Calculated properties

Zr4FeCoAs2 (Pm)
functional: r²SCAN
worst-axis ρ0λ: 61.2 ×10⁻¹⁶ Ω m²